Computed values

## S$_{2}$SmTl (R$\bar{3}$m), carriers: both
full matrix elements in PBEsol, on HSE06's bands results
electron mobility calculated with full electron–phonon matrix elements: 12 cm²/(V s)
hole mobility μ$_{h}$ (full matrix elements): 92 cm²/(V s)

## Ca$_{4}$CdO$_{5}$ (I4/m), carriers: electrons
full matrix elements in PBEsol, on HSE06's bands results
electron mobility calculated with full electron–phonon matrix elements: 120 cm²/(V s)

## P$_{2}$SrZn$_{2}$ (P$\bar{3}$m1), carriers: both
full matrix elements in PBEsol, on HSE06's bands results
electron mobility calculated with full electron–phonon matrix elements: 130 cm²/(V s)
hole mobility μ$_{h}$ (full matrix elements): 170 cm²/(V s)